Simulation summary

r2SCAN predicts that Mn2Pd5Pt (Pbam) has a maximum ρλ over the transport axes of 9.40 ×10⁻¹⁶ Ω m² and a current spin polarisation P of 24 %. r2SCAN predicts that tetragonal Sc<sub>3</sub>SiC (No. 127) has a reflection dip wavelength λ<sub>dip</sub> of 430 nm and a dip reflectance of 40 %. r2SCAN+rVV10 predicts that rhombohedral RbBiPo<sub>2</sub> (No. 166) has an electron density-of-states effective mass of 0.14 m0, a N<sub>c</sub> at 300 K of 1.3e+18 cm^-3, an energy separation to the next conduction band of 1.25 eV, a hole mass of 1.2 m0, an effective hole mass for density of states calculations of 5.1 m0 and a 300 K effective density of valence-band states N<sub>V</sub> of 2.9e+20 cm^-3. r2SCAN gives orthorhombic HfNbMo<sub>4</sub> (No. 65) an unscreened Drude plasma frequency ħω_p of 6.28 eV, a smallest principal Drude plasma energy ħω_p of 5.02 eV, a lowest plasmon energy of 10.94 eV, a total solar absorptance of an opaque surface of 35 %, a luminous transmittance of a 10 nm thick film of 14 % and a bandwidth of hyperbolic dispersion of 0.00 eV. r2SCAN+rVV10 predicts that KCdRuCl6 (P312) has a CBM effective mass of 8.90 m0. HSE06 predicts that monoclinic indium(III) bromide (No. 12) has a calculated VBM–CBM gap of 3.96 eV. rVV10 predicts that AlGaSe2 (Cm) (remark: without LO-TO splitting) has a highest-frequency Γ mode without LO–TO splitting of 389 cm⁻¹. r2SCAN+SOC gives monoclinic bismuth telluride (No. 12) (remark: The undoped crystal's own electrons and holes change the coefficient by 10 μV/K or more up to 10¹⁹ per cm³ at 300 K, up to 10²⁰ at 600 K and up to 10²⁰ at 900 K, and the second set's often at heavier doping and lower temperature too. Those values, of which some even have their sign reversed, hang on the gap, and on giving electrons and holes the same relaxation time. r2SCAN usually makes a gap too narrow. HSE06 gives these bands a gap of 0.13 eV) an undoped electrical conductivity over relaxation time at 300 K of 1.0 ×10¹⁸ per Ω m s, an undoped electrical conductivity over relaxation time at 600 K of 4.5 ×10¹⁸ per Ω m s and an undoped electrical conductivity over relaxation time at 900 K of 9.0 ×10¹⁸ per Ω m s. r2SCAN gives LaNiSn (Pnma) an electric field gradient V<sub>zz</sub> at La of 9.95 ×10²¹ V/m², a La-site field-gradient asymmetry parameter of 0.90, an abs(C<sub>Q</sub>) for La of 49.6 MHz, a highest nuclear quadrupole resonance frequency of lanthanum of 9.70 MHz, an electric field gradient V<sub>zz</sub> at Ni of -1.72 ×10²¹ V/m² and a Ni-site field-gradient asymmetry parameter of 0.72. r2SCAN predicts that tetragonal Y<sub>2</sub>Cu<sub>3</sub>ZnGe<sub>4</sub> (No. 115) has a Drude plasma frequency of 4.24 eV, an rms Fermi velocity ⟨v_F²⟩^(1/2) of 7.30 ×10⁵ m/s, a product of resistivity and mean free path of 21.9 ×10⁻¹⁶ Ω m², a lowest plasma frequency ω<sub>p</sub> of 2.39 eV, a maximum Drude plasma frequency of 4.91 eV and an electrical resistivity times electron mean free path (ρ·λ) for transport along the best axis of 17.3 ×10⁻¹⁶ Ω m². r2SCAN+rVV10 gives the Pt(111)/W-terminated WC(0001) (tungsten carbide type) interface a separation between the metal and substrate slabs of 2.08 Å. PBEsol+DMFT at 600 K with U = 7 eV and a fixed double counting, paramagnetic predicts that tetragonal Ni<sub>4</sub>Pd<sub>11</sub>In (No. 139) (u: 7.0, double counting: fixed, kelvin: 600) has an E<sub>g</sub> (DMFT, paramagnetic) of 0.0 eV, a DMFT long-time local moment along one axis in the paramagnetic state, maximum over sites of 0.70 μ_B and a max. local √⟨m_z²⟩ (DMFT) of 1.07 μ_B. r2SCAN+rVV10 predicts that cubic TlIn<sub>26</sub>P<sub>27</sub> (No. 216) has a bulk modulus B of 70 GPa. r2SCAN+rVV10 gives orthorhombic KTlSe<sub>3</sub> (No. 36) an atomic volume of 29.1 Å³/atom. r2SCAN predicts that orthorhombic Ce<sub>2</sub>Pd<sub>9</sub>Sb<sub>3</sub> (No. 63) has a magnetic moment per atom of 0.00 Bohr magnetons per atom. r2SCAN+rVV10 predicts that monoclinic TeSe<sub>2</sub> (No. 5) has a vibrational Helmholtz free energy at 50 K of 20 meV/atom, a vibrational Helmholtz free energy at 100 K of 13 meV/atom, a vibrational Helmholtz free energy at 200 K of -16 meV/atom, a vibrational Helmholtz free energy at 298 K of -56 meV/atom, a vibrational Helmholtz free energy at 600 K of -222 meV/atom and a vibrational Helmholtz free energy at 1000 K of -503 meV/atom. PBEsol predicts that the neutral point defect Mo<sub>Ta</sub> (site 3 of 3) in tetragonal Ta<sub>5</sub>Mo<sub>3</sub> (No. 123) (32-atom supercell) has a DOS near E<sub>F</sub> (about ±0.4 eV) of 0.852 states/eV per atom. r2SCAN+rVV10 gives F-43m BeTe(110) on Pmc21 AlInN2(010) [wurtzite (10-10)], fit 3 a work per unit area to separate the interface into two free surfaces of 1.89 J/m², a minimum interfacial distance of 1.61 Å and an interface dipole barrier of 0.781 eV. HSE06+SOC predicts that the In<sub>0.1875</sub>Al<sub>0.8125</sub>N/GaN heterojunction, (0001) orientation, at the in-plane lattice constant of GaN has a conduction band offset ΔE<sub>c</sub> (positive if lower in In<sub>0.1875</sub>Al<sub>0.8125</sub>N) of -0.311 eV, a calculated band gap E<sub>g</sub> of In<sub>0.1875</sub>Al<sub>0.8125</sub>N of 3.67 eV and a calculated band gap E<sub>g</sub> of GaN of 3.22 eV. r2SCAN+rVV10 gives a film of HoMg(110) [Pm-3m] on PdCoO<sub>2</sub>(01-12) [R-3m] a work per unit area to separate the interface into two free surfaces of 3.64 J/m², a minimum interfacial distance of 1.93 Å and a work function difference (HoMg minus PdCoO<sub>2</sub>) of -1.23 eV. r2SCAN gives monoclinic MnIn<sub>2</sub>Zr<sub>2</sub>S<sub>6</sub> (No. 12) a formation enthalpy of -1.27 eV per atom. HSE06 gives orthorhombic perovskite DyNiO<sub>3</sub> (remark: 4f levels left out) a calculated single-spin-channel band gap of 3.85 eV. r2SCAN+rVV10 predicts that Rb2KAlAs2 (Ibam) has an electric field gradient V<sub>zz</sub> at Rb of -5.78 ×10²¹ V/m², a Rb-site field-gradient asymmetry parameter of 0.77, an abs(C<sub>Q</sub>) for Rb of 18.6 MHz, a highest nuclear quadrupole resonance frequency of rubidium of 10.2 MHz, an electric field gradient V<sub>zz</sub> at K of -4.04 ×10²¹ V/m² and a K-site field-gradient asymmetry parameter of 0.31. r2SCAN predicts that tetragonal Hf<sub>2</sub>Pd<sub>2</sub>GaSb (No. 122) (T = 300 K) has a 50% quantile of the κ<sub>L</sub>-weighted phonon frequency distribution for a 100 nm grain size of 66 cm⁻¹ and a 90% quantile of the κ<sub>L</sub>-weighted phonon frequency distribution for a 100 nm grain size of 134 cm⁻¹. r2SCAN gives MoNiB (Pnma) a formation enthalpy of -0.40 eV per atom. PBEsol predicts that tetragonal CaNiMnGe<sub>2</sub> (No. 119) has a DOS near E<sub>F</sub> (about ±0.2 eV) of 0.744 states/eV per atom, a spin polarization near the Fermi level of -1.58 %, a G<sub>VRH</sub> of 45.35 GPa, an aggregate Young's modulus Y (VRH) of 115.0 GPa, a second-order elastic constant C<sub>11</sub> of 135.9 GPa and a second-order elastic constant C<sub>12</sub> of 28.38 GPa. B1WC predicts that rhombohedral Ba<sub>3</sub>Sr<sub>3</sub>Sn<sub>2</sub>O<sub>2</sub> (No. 166) (1/1 superlattice) (remark: doubtful: the k-points may have missed a band edge, or a crossing of bands) has a calculated VBM–CBM gap of 0.15 eV. r2SCAN gives tetragonal CrRh<sub>9</sub>Pt<sub>2</sub> (No. 123) a site-averaged Cr spin moment m<sub>s</sub> in atom-centred spheres of 2.56 μ_B. r2SCAN+rVV10 gives rhombohedral Bi<sub>6</sub>SiTe<sub>10</sub> (No. 166) a number of 5p electrons per tellurium atom in filled states of 4.3 and a centroid of the occupied Te 5p PDOS (E<sub>VBM</sub> = 0) of -2.41 eV. r2SCAN gives CSi3 (R3m) an atomic volume of 14.7 Å³/atom. HSE06 gives trigonal Cs<sub>2</sub>MnCdBr<sub>6</sub> (No. 164) (1/1 superlattice) a mass per unit volume of 4.264 g/cc, an average nearest-neighbor distance of 2.958 Å, a lattice constant a of 7.811 Å, a c of 6.726 Å, an average nearest-neighbor distance around Mn (CN = 6) of 2.712 Å and an average nearest-neighbor distance around Cd (CN = 6) of 2.779 Å. HSE06 gives GeSi7C8 (R3m) a CBM effective mass of 0.54 m0.